DFT results

1. Zn3HgSe4 [P-43m]: r2SCAN+rVV10 net magnetic moment 0.00 μB/formula unit
2. Mg8Sr3BaN8 [P2/m]: r2SCAN+rVV10 net magnetic moment 0.00 μB/formula unit
3. ZnIrFeTi [F-43m]: PBEsol+SOC (remark: another spin order may be lower) net magnetic moment 0.88 μB/formula unit
4. SrEuCN2I2 [Cm]: r2SCAN meta-GGA net magnetic moment 7.0 μB/formula unit
5. SrSi2 [P4332]: r2SCAN meta-GGA net magnetic moment 0.00 μB/formula unit
6. half-Heusler SnPtMn: r2SCAN meta-GGA net magnetic moment 4.00 μB/formula unit
7. VZrH3 [Cmcm]: DFT (PBEsol) net magnetic moment 0.49 μB/formula unit
8. LiFe2B2 [I4/mmm]: HISS net magnetic moment 0.00 μB/formula unit
9. FeRuTiSc [F-43m]: DFT (PBEsol) net magnetic moment 0.15 μB/formula unit
10. Cr8O11 [P2]: r2SCAN+U net magnetic moment 0.00 μB/formula unit
11. MoSi2-type Ti2Pd [I4/mmm]: DFT (PBE) net magnetic moment 0.00 μB/formula unit
12. cubic perovskite SrFeO3 [Pm-3m]: DFT (PBEsol) net magnetic moment 3.38 μB/formula unit
13. Ti4K2F13 [Fmmm]: r2SCAN+U (remark: the magnetic order is undecided) net magnetic moment 0.00 μB/formula unit
14. Ti12CuN10 [P2/m]: r2SCAN meta-GGA net magnetic moment 0.00 μB/formula unit
15. Ni2Zr3S2 [R-3m]: r2SCAN meta-GGA net magnetic moment 0.00 μB/formula unit
16. L12 NiFe3: SCAN net magnetic moment 9.11 μB/formula unit
17. La3CSb [P63/mmc]: r2SCAN+rVV10 net magnetic moment 0.91 μB/formula unit
18. CsCeS2 [R-3m]: r2SCAN+rVV10 net magnetic moment 1.0 μB/formula unit
19. CrMoP [P-62m]: r2SCAN meta-GGA net magnetic moment 0.00 μB/formula unit
20. Pt3C [P-3]: r2SCAN meta-GGA (remark: the magnetic order is undecided) net magnetic moment 0.70 μB/formula unit
21. AgCo3Fe [Cmcm]: HSE06 hybrid DFT (remark: another spin order may be lower) net magnetic moment 8.9 μB/formula unit
22. TiCl2 [P63/mmc]: optB86b-vdW net magnetic moment 0.00 μB/formula unit
23. GaCu2AgO4 [I-42m]: HSE06 hybrid DFT (remark: another spin order may be lower) net magnetic moment 2.0 μB/formula unit
24. B2 AlFe: r2SCAN meta-GGA (remark: in its own antiferromagnetic order) net magnetic moment 0.00 μB/formula unit
25. BaLa3Mn4O12 [Pmm2]: r2SCAN+U net magnetic moment 15.0 μB/formula unit
26. CdLiKO2 [P21/c]: r2SCAN+rVV10 net magnetic moment 0.00 μB/formula unit
27. WRuCo2 [I-4m2]: TASK (remark: another spin order may be lower) net magnetic moment 2.93 μB/formula unit
28. Ni2Ca3O6 [I4/mmm]: BEEF-vdW (remark: other calculations of this phase find no net moment) net magnetic moment 1.85 μB/formula unit
29. AuAgSe2 [P21/c]: HSE06 hybrid DFT net magnetic moment 0.00 μB/formula unit
30. CsCl-type CuGd: DFT (PBEsol) (remark: other calculations of this phase find no net moment) net magnetic moment 7.18 μB/formula unit
31. Si2Sb2Te [P21/c]: r2SCAN+rVV10 net magnetic moment 0.00 μB/formula unit
32. Ni2NdP2 [I4/mmm]: HSEsol (remark: other calculations of this phase find no net moment) net magnetic moment 3.02 μB/formula unit